{"formula": "strontium copper antimonide (SrCuSb)", "sg": "P63/mmc", "case": "holes in the valence band", "xc": "r²SCAN + SOC", "remark": "The undoped crystal's own electrons and holes change the coefficient by 10 μV/K or more up to 10¹⁹ per cm³ at 300 K, up to 10¹⁹ at 600 K and up to 10²⁰ at 900 K, and the second set's often at heavier doping and lower temperature too. Those values hang on the overlap, and on giving electrons and holes the same relaxation time. r2SCAN can close a real gap. HSE06 gives these bands a gap of 0.23 eV", "Seebeck coefficient α for a doping density of 1e+18/cm³ at 600 K [uV/K]": 9, "Seebeck coefficient α for a doping density of 1e+19/cm³ at 600 K [uV/K]": 23, "Seebeck coefficient α for a doping density of 1e+20/cm³ at 600 K [uV/K]": 78}
{"formula": "scandium niobium iridium antimonide (ScNbIr2Sb2)", "sg": "Pmn21", "case": "holes in the valence band", "xc": "HSE06 + SOC", "Seebeck coefficient α for a doping density of 1e+18/cm³ at 600 K [uV/K]": 570, "Seebeck coefficient α for a doping density of 1e+19/cm³ at 600 K [uV/K]": 372, "Seebeck coefficient α for a doping density of 1e+20/cm³ at 600 K [uV/K]": 179, "Seebeck coefficient α for a doping density of 1e+21/cm³ at 600 K [uV/K]": 51}
{"formula": "Ag2GeO3", "sg": "Cmc21", "case": "holes in the valence band", "xc": "r²SCAN + SOC", "remark": "The undoped crystal's own electrons and holes change the coefficient by 10 μV/K or more up to 10¹⁸ per cm³ at 300 K, up to 10²⁰ at 600 K and up to 10²⁰ at 900 K, and the second set's often at heavier doping and lower temperature too. Those values, of which some even have their sign reversed, hang on the gap, and on giving electrons and holes the same relaxation time. r2SCAN usually makes a gap too narrow. HSE06 gives these bands a gap of 1.18 eV", "Seebeck coefficient α for a doping density of 1e+18/cm³ at 600 K [uV/K]": -182, "Seebeck coefficient α for a doping density of 1e+19/cm³ at 600 K [uV/K]": -98, "Seebeck coefficient α for a doping density of 1e+20/cm³ at 600 K [uV/K]": 306, "Seebeck coefficient α for a doping density of 1e+21/cm³ at 600 K [uV/K]": 182}
{"formula": "Cu2MgGeTe4", "sg": "I-42m", "case": "holes in the valence band", "xc": "HSE06 + SOC", "Seebeck coefficient α for a doping density of 1e+18/cm³ at 600 K [uV/K]": 534, "Seebeck coefficient α for a doping density of 1e+19/cm³ at 600 K [uV/K]": 341, "Seebeck coefficient α for a doping density of 1e+20/cm³ at 600 K [uV/K]": 160, "Seebeck coefficient α for a doping density of 1e+21/cm³ at 600 K [uV/K]": 58}
{"formula": "BiSbO3", "sg": "Pnnm", "case": "holes in the valence band", "xc": "HSE06 + SOC", "Seebeck coefficient α for a doping density of 1e+18/cm³ at 600 K [uV/K]": 785, "Seebeck coefficient α for a doping density of 1e+19/cm³ at 600 K [uV/K]": 587, "Seebeck coefficient α for a doping density of 1e+20/cm³ at 600 K [uV/K]": 389, "Seebeck coefficient α for a doping density of 1e+21/cm³ at 600 K [uV/K]": 198}
{"formula": "W3MoTe2Se6", "sg": "P-6m2", "case": "holes in the valence band", "xc": "HSE06 + SOC", "Seebeck coefficient α for a doping density of 1e+18/cm³ at 600 K [uV/K]": 624, "Seebeck coefficient α for a doping density of 1e+19/cm³ at 600 K [uV/K]": 426, "Seebeck coefficient α for a doping density of 1e+20/cm³ at 600 K [uV/K]": 229, "Seebeck coefficient α for a doping density of 1e+21/cm³ at 600 K [uV/K]": 63}
{"formula": "NdRuAsO", "sg": "P4/nmm", "case": "conduction electrons", "xc": "r²SCAN + SOC", "remark": "The undoped crystal's own electrons and holes change the coefficient by 10 μV/K or more up to 10²¹ per cm³ at 300 K, up to 10²¹ at 600 K and up to 10²¹ at 900 K, and the second set's often at heavier doping and lower temperature too. Those values, of which some even have their sign reversed, hang on the overlap, and on giving electrons and holes the same relaxation time. r2SCAN can close a real gap. In the DFT code and without spin-orbit coupling, HSE06 gives these bands no gap", "Seebeck coefficient α for a doping density of 1e+18/cm³ at 600 K [uV/K]": 4, "Seebeck coefficient α for a doping density of 1e+19/cm³ at 600 K [uV/K]": 4, "Seebeck coefficient α for a doping density of 1e+20/cm³ at 600 K [uV/K]": 4, "Seebeck coefficient α for a doping density of 1e+21/cm³ at 600 K [uV/K]": 4}
{"formula": "HfTi2Ni2Pd2As4", "sg": "Pm", "case": "holes in the valence band", "xc": "r²SCAN + SOC", "remark": "The undoped crystal's own electrons and holes change the coefficient by 10 μV/K or more up to 10²⁰ per cm³ at 300 K, up to 10²¹ at 600 K and up to 10²¹ at 900 K, and the second set's often at heavier doping and lower temperature too. Those values, of which some even have their sign reversed, hang on the overlap, and on giving electrons and holes the same relaxation time. r2SCAN can close a real gap. HSE06 gives these bands no gap", "Seebeck coefficient α for a doping density of 1e+18/cm³ at 600 K [uV/K]": 4, "Seebeck coefficient α for a doping density of 1e+19/cm³ at 600 K [uV/K]": 5, "Seebeck coefficient α for a doping density of 1e+20/cm³ at 600 K [uV/K]": 13, "Seebeck coefficient α for a doping density of 1e+21/cm³ at 600 K [uV/K]": 51}
{"formula": "Ti2TeSe6", "sg": "C2/m", "case": "holes in the valence band", "xc": "HSE06 + SOC", "Seebeck coefficient α for a doping density of 1e+18/cm³ at 600 K [uV/K]": 139, "Seebeck coefficient α for a doping density of 1e+19/cm³ at 600 K [uV/K]": 300, "Seebeck coefficient α for a doping density of 1e+20/cm³ at 600 K [uV/K]": 154, "Seebeck coefficient α for a doping density of 1e+21/cm³ at 600 K [uV/K]": 58}
{"formula": "Y(NH3)(BH4)3", "sg": "Cmc21", "case": "holes", "xc": "r²SCAN + SOC", "Seebeck coefficient α for a doping density of 1e+18/cm³ at 600 K [uV/K]": 758, "Seebeck coefficient α for a doping density of 1e+19/cm³ at 600 K [uV/K]": 559, "Seebeck coefficient α for a doping density of 1e+20/cm³ at 600 K [uV/K]": 362, "Seebeck coefficient α for a doping density of 1e+21/cm³ at 600 K [uV/K]": 176}
{"formula": "CuGa5S8", "sg": "P-42m", "case": "holes", "xc": "HSE06 + SOC", "Seebeck coefficient α for a doping density of 1e+18/cm³ at 600 K [uV/K]": 745, "Seebeck coefficient α for a doping density of 1e+19/cm³ at 600 K [uV/K]": 546, "Seebeck coefficient α for a doping density of 1e+20/cm³ at 600 K [uV/K]": 348, "Seebeck coefficient α for a doping density of 1e+21/cm³ at 600 K [uV/K]": 154}
{"formula": "CsCl-type HfRu", "case": "holes in the valence band", "xc": "r²SCAN + SOC", "remark": "The undoped crystal's own electrons and holes change the coefficient by 10 μV/K or more up to 10²¹ per cm³ at 300 K, up to 10²¹ at 600 K and up to 10²¹ at 900 K, and the second set's often at heavier doping and lower temperature too. Those values hang on the overlap, and on giving electrons and holes the same relaxation time", "Seebeck coefficient α for a doping density of 1e+18/cm³ at 600 K [uV/K]": 9, "Seebeck coefficient α for a doping density of 1e+19/cm³ at 600 K [uV/K]": 9, "Seebeck coefficient α for a doping density of 1e+20/cm³ at 600 K [uV/K]": 9, "Seebeck coefficient α for a doping density of 1e+21/cm³ at 600 K [uV/K]": 11}
{"formula": "Ca3SbAs", "sg": "Pmmn", "case": "holes", "xc": "r²SCAN + SOC", "remark": "The undoped crystal's own electrons and holes change the coefficient by 10 μV/K or more up to 10¹⁸ per cm³ at 900 K, and the second set's often at heavier doping and lower temperature too. Those values hang on the gap, and on giving electrons and holes the same relaxation time. r2SCAN usually makes a gap too narrow. HSE06 gives these bands a gap of 1.19 eV", "Seebeck coefficient α for a doping density of 1e+18/cm³ at 600 K [uV/K]": 561, "Seebeck coefficient α for a doping density of 1e+19/cm³ at 600 K [uV/K]": 364, "Seebeck coefficient α for a doping density of 1e+20/cm³ at 600 K [uV/K]": 181, "Seebeck coefficient α for a doping density of 1e+21/cm³ at 600 K [uV/K]": 58}
{"formula": "lanthanum vanadium oxide (LaVO4)", "sg": "P4/nbm", "case": "holes in the valence band", "xc": "HSE06 + SOC", "Seebeck coefficient α for a doping density of 1e+18/cm³ at 600 K [uV/K]": 839, "Seebeck coefficient α for a doping density of 1e+19/cm³ at 600 K [uV/K]": 640, "Seebeck coefficient α for a doping density of 1e+20/cm³ at 600 K [uV/K]": 442, "Seebeck coefficient α for a doping density of 1e+21/cm³ at 600 K [uV/K]": 246}
{"formula": "ZnAs2O4", "sg": "P21/c", "case": "conduction electrons", "xc": "r²SCAN + SOC", "Seebeck coefficient α for a doping density of 1e+18/cm³ at 600 K [uV/K]": -684, "Seebeck coefficient α for a doping density of 1e+19/cm³ at 600 K [uV/K]": -486, "Seebeck coefficient α for a doping density of 1e+20/cm³ at 600 K [uV/K]": -290, "Seebeck coefficient α for a doping density of 1e+21/cm³ at 600 K [uV/K]": -118}
{"formula": "strontium scandium oxide (Sr2Sc2O5)", "sg": "P4/mmm", "case": "holes in the valence band", "xc": "HSE06 + SOC", "Seebeck coefficient α for a doping density of 1e+18/cm³ at 600 K [uV/K]": 650, "Seebeck coefficient α for a doping density of 1e+19/cm³ at 600 K [uV/K]": 452, "Seebeck coefficient α for a doping density of 1e+20/cm³ at 600 K [uV/K]": 256, "Seebeck coefficient α for a doping density of 1e+21/cm³ at 600 K [uV/K]": 99}